1. cubic Ra$_2$Sn (space group Fm$\bar{3}$m), 119Sn Mössbauer spectrum: r²SCAN isomer shift at Sn nuclei (CaSnO$_3$ or SnO$_2$ standard) 1.89 mm/s, Sn quadrupole splitting 0.00 mm/s
2. monoclinic Ti$_8$Sn$_2$Bi (space group C2/m), 119Sn Mössbauer spectrum: r²SCAN isomer shift at Sn nuclei (CaSnO$_3$ or SnO$_2$ standard) 1.64 mm/s, Sn quadrupole splitting -0.63 mm/s, tin electric field gradient (V$_{zz}$) 7.40 ×10²¹ V/m², EFG asymmetry parameter η at the Sn site 0.36
3. rhombohedral SrLa$_2$SnO$_6$ (space group R3), 119Sn Mössbauer spectrum: r²SCAN isomer shift at Sn nuclei (CaSnO$_3$ or SnO$_2$ standard) 0.16 mm/s, Sn quadrupole splitting -0.10 mm/s, tin electric field gradient (V$_{zz}$) 1.25 ×10²¹ V/m², EFG asymmetry parameter η at the Sn site 0.00
4. tetragonal SrCu$_9$Sn$_4$ (space group I4/mcm), 119Sn Mössbauer spectrum: r²SCAN isomer shift at Sn nuclei (CaSnO$_3$ or SnO$_2$ standard) 1.62 mm/s, Sn quadrupole splitting -0.97 mm/s, tin electric field gradient (V$_{zz}$) 10.8 ×10²¹ V/m², EFG asymmetry parameter η at the Sn site 0.72
5. tetragonal Ca$_2$Pt$_3$Ga$_4$Sn (space group P$\bar{4}$m2), 119Sn Mössbauer spectrum: r²SCAN isomer shift at Sn nuclei (CaSnO$_3$ or SnO$_2$ standard) 1.76 mm/s, Sn quadrupole splitting 0.83 mm/s, tin electric field gradient (V$_{zz}$) -9.98 ×10²¹ V/m², EFG asymmetry parameter η at the Sn site 0.00
6. monoclinic Y$_2$Ir$_2$Sn (space group C2/c), 119Sn Mössbauer spectrum: r²SCAN isomer shift at Sn nuclei (CaSnO$_3$ or SnO$_2$ standard) 1.55 mm/s, Sn quadrupole splitting 0.65 mm/s, tin electric field gradient (V$_{zz}$) -7.10 ×10²¹ V/m², EFG asymmetry parameter η at the Sn site 0.83
7. tetragonal NaBaAuSnS$_4$ (space group I$\bar{4}$), 119Sn Mössbauer spectrum: r2SCAN+rVV10 isomer shift at Sn nuclei (CaSnO$_3$ or SnO$_2$ standard) 1.38 mm/s, Sn quadrupole splitting -0.15 mm/s, tin electric field gradient (V$_{zz}$) 1.83 ×10²¹ V/m², EFG asymmetry parameter η at the Sn site 0.00
8. orthorhombic tin(II) chloride fluoride (SnClF) (space group Pnma), 119Sn Mössbauer spectrum: r2SCAN+rVV10 isomer shift at Sn nuclei (CaSnO$_3$ or SnO$_2$ standard) 3.84 mm/s, Sn quadrupole splitting 1.62 mm/s, tin electric field gradient (V$_{zz}$) -19.3 ×10²¹ V/m², EFG asymmetry parameter η at the Sn site 0.26
9. tetragonal CrSnO$_4$ (space group I$\bar{4}$m2), 119Sn Mössbauer spectrum: r²SCAN isomer shift at Sn nuclei (CaSnO$_3$ or SnO$_2$ standard) 0.10 mm/s, Sn quadrupole splitting -0.88 mm/s, tin electric field gradient (V$_{zz}$) 10.6 ×10²¹ V/m², EFG asymmetry parameter η at the Sn site 0.00
10. Ta2RuPtSn2 (space group I-42d), 119Sn Mössbauer spectrum: r²SCAN isomer shift at Sn nuclei (CaSnO$_3$ or SnO$_2$ standard) 1.37 mm/s, Sn quadrupole splitting 0.57 mm/s, tin electric field gradient (V$_{zz}$) -6.21 ×10²¹ V/m², EFG asymmetry parameter η at the Sn site 0.80
11. tetragonal Ba$_5$Au$_2$Sn (space group I4/mcm), 119Sn Mössbauer spectrum: r²SCAN isomer shift at Sn nuclei (CaSnO$_3$ or SnO$_2$ standard) 1.91 mm/s, Sn quadrupole splitting 0.10 mm/s, tin electric field gradient (V$_{zz}$) -1.19 ×10²¹ V/m², EFG asymmetry parameter η at the Sn site 0.00
12. orthorhombic CrSn$_2$Se$_4$ (space group Pbam), 119Sn Mössbauer spectrum: r²SCAN isomer shift at Sn nuclei (CaSnO$_3$ or SnO$_2$ standard) 3.11 mm/s, Sn quadrupole splitting 0.56 mm/s, tin electric field gradient (V$_{zz}$) -6.71 ×10²¹ V/m², EFG asymmetry parameter η at the Sn site 0.17
13. SnN2F2 (space group Cm), 119Sn Mössbauer spectrum: r2SCAN+rVV10 isomer shift at Sn nuclei (CaSnO$_3$ or SnO$_2$ standard) 3.87 mm/s, Sn quadrupole splitting 2.02 mm/s, tin electric field gradient (V$_{zz}$) -22.4 ×10²¹ V/m², EFG asymmetry parameter η at the Sn site 0.73
14. Mg2Pd3Sn (space group Cmmm), 119Sn Mössbauer spectrum: r²SCAN isomer shift at Sn nuclei (CaSnO$_3$ or SnO$_2$ standard) 1.49 mm/s, Sn quadrupole splitting -0.67 mm/s, tin electric field gradient (V$_{zz}$) 8.10 ×10²¹ V/m², EFG asymmetry parameter η at the Sn site 0.06
15. orthorhombic ZrSn$_2$ (space group Fddd), 119Sn Mössbauer spectrum: r²SCAN isomer shift at Sn nuclei (CaSnO$_3$ or SnO$_2$ standard) 2.02 mm/s, Sn quadrupole splitting 1.36 mm/s, tin electric field gradient (V$_{zz}$) -15.6 ×10²¹ V/m², EFG asymmetry parameter η at the Sn site 0.57
16. hexagonal La$_3$Pd$_2$PtSn$_3$ (space group P$\bar{6}$2m), 119Sn Mössbauer spectrum: r²SCAN isomer shift at Sn nuclei (CaSnO$_3$ or SnO$_2$ standard) 1.82 mm/s, Sn quadrupole splitting -0.76 mm/s, tin electric field gradient (V$_{zz}$) 8.58 ×10²¹ V/m², EFG asymmetry parameter η at the Sn site 0.66
17. orthorhombic BaPd$_2$Sn (space group Pmmn), 119Sn Mössbauer spectrum: r²SCAN isomer shift at Sn nuclei (CaSnO$_3$ or SnO$_2$ standard) 1.66 mm/s, Sn quadrupole splitting -0.69 mm/s, tin electric field gradient (V$_{zz}$) 7.77 ×10²¹ V/m², EFG asymmetry parameter η at the Sn site 0.67
18. trigonal Tl$_2$SnF$_6$ (space group P$\bar{3}$m1), 119Sn Mössbauer spectrum: r²SCAN isomer shift at Sn nuclei (CaSnO$_3$ or SnO$_2$ standard) -0.22 mm/s, Sn quadrupole splitting -0.22 mm/s, tin electric field gradient (V$_{zz}$) 2.62 ×10²¹ V/m², EFG asymmetry parameter η at the Sn site 0.00
19. NbPt6Sn (space group P4/mmm), 119Sn Mössbauer spectrum: r²SCAN isomer shift at Sn nuclei (CaSnO$_3$ or SnO$_2$ standard) 1.36 mm/s, Sn quadrupole splitting -0.13 mm/s, tin electric field gradient (V$_{zz}$) 1.52 ×10²¹ V/m², EFG asymmetry parameter η at the Sn site 0.00
20. SnGe2Te3 (space group P-3m1), 119Sn Mössbauer spectrum: r2SCAN+rVV10 isomer shift at Sn nuclei (CaSnO$_3$ or SnO$_2$ standard) 3.40 mm/s, Sn quadrupole splitting 0.07 mm/s, tin electric field gradient (V$_{zz}$) -0.85 ×10²¹ V/m², EFG asymmetry parameter η at the Sn site 0.00
21. monoclinic RbSnSbTe$_3$ (space group P2$_1$/m), 119Sn Mössbauer spectrum: r2SCAN+rVV10 isomer shift at Sn nuclei (CaSnO$_3$ or SnO$_2$ standard) 2.81 mm/s, Sn quadrupole splitting 0.80 mm/s, tin electric field gradient (V$_{zz}$) -9.66 ×10²¹ V/m², EFG asymmetry parameter η at the Sn site 0.04
22. monoclinic Sc$_6$Sn$_2$BiTe$_3$ (space group C2/m), 119Sn Mössbauer spectrum: r2SCAN+rVV10 isomer shift at Sn nuclei (CaSnO$_3$ or SnO$_2$ standard) 1.90 mm/s, Sn quadrupole splitting 0.05 mm/s, tin electric field gradient (V$_{zz}$) -0.58 ×10²¹ V/m², EFG asymmetry parameter η at the Sn site 0.26
23. K2SnTeSe2 (space group P-1), 119Sn Mössbauer spectrum: r2SCAN+rVV10 isomer shift at Sn nuclei (CaSnO$_3$ or SnO$_2$ standard) 1.64 mm/s, Sn quadrupole splitting -1.10 mm/s, tin electric field gradient (V$_{zz}$) 11.9 ×10²¹ V/m², EFG asymmetry parameter η at the Sn site 0.85
24. monoclinic Sr$_2$Au$_6$ZnSn (space group C2/m), 119Sn Mössbauer spectrum: r²SCAN isomer shift at Sn nuclei (CaSnO$_3$ or SnO$_2$ standard) 1.84 mm/s, Sn quadrupole splitting 0.84 mm/s, tin electric field gradient (V$_{zz}$) -10.1 ×10²¹ V/m², EFG asymmetry parameter η at the Sn site 0.17
25. tetragonal CrZrSnO$_6$ (space group P4$_2$nm), 119Sn Mössbauer spectrum: r²SCAN isomer shift at Sn nuclei (CaSnO$_3$ or SnO$_2$ standard) 0.12 mm/s, Sn quadrupole splitting -0.47 mm/s, tin electric field gradient (V$_{zz}$) 5.69 ×10²¹ V/m², EFG asymmetry parameter η at the Sn site 0.08
26. cubic Ni$_{21}$SnB$_{20}$ (space group Pm$\bar{3}$m), 119Sn Mössbauer spectrum: r²SCAN isomer shift at Sn nuclei (CaSnO$_3$ or SnO$_2$ standard) 2.69 mm/s, Sn quadrupole splitting 0.00 mm/s
27. La6ZnSn2 (space group P-62m), 119Sn Mössbauer spectrum: r²SCAN isomer shift at Sn nuclei (CaSnO$_3$ or SnO$_2$ standard) 1.84 mm/s, Sn quadrupole splitting 0.11 mm/s, tin electric field gradient (V$_{zz}$) -1.33 ×10²¹ V/m², EFG asymmetry parameter η at the Sn site 0.00
28. triclinic KCrSn$_2$Cl$_8$ (space group P$\bar{1}$), 119Sn Mössbauer spectrum: r2SCAN+rVV10 isomer shift at Sn nuclei (CaSnO$_3$ or SnO$_2$ standard) 4.01 mm/s, Sn quadrupole splitting 0.74 mm/s, tin electric field gradient (V$_{zz}$) -8.89 ×10²¹ V/m², EFG asymmetry parameter η at the Sn site 0.24
29. KSnCl3 (space group Pnma), 119Sn Mössbauer spectrum: r2SCAN+rVV10 isomer shift at Sn nuclei (CaSnO$_3$ or SnO$_2$ standard) 3.85 mm/s, Sn quadrupole splitting 1.39 mm/s, tin electric field gradient (V$_{zz}$) -16.6 ×10²¹ V/m², EFG asymmetry parameter η at the Sn site 0.27
30. orthorhombic SrCa$_2$Sn (space group Cmcm), 119Sn Mössbauer spectrum: r²SCAN isomer shift at Sn nuclei (CaSnO$_3$ or SnO$_2$ standard) 1.86 mm/s, EFG asymmetry parameter η at the Sn site 0.92
31. SrAu2Sn (space group P63/mmc), 119Sn Mössbauer spectrum: r²SCAN isomer shift at Sn nuclei (CaSnO$_3$ or SnO$_2$ standard) 1.93 mm/s, Sn quadrupole splitting 0.29 mm/s, tin electric field gradient (V$_{zz}$) -3.45 ×10²¹ V/m², EFG asymmetry parameter η at the Sn site 0.00
32. tetragonal Sr$_5$IrSnN$_2$ (space group P4/mmm), 119Sn Mössbauer spectrum: r2SCAN+rVV10 isomer shift at Sn nuclei (CaSnO$_3$ or SnO$_2$ standard) 1.75 mm/s, Sn quadrupole splitting -0.33 mm/s, tin electric field gradient (V$_{zz}$) 3.98 ×10²¹ V/m², EFG asymmetry parameter η at the Sn site 0.00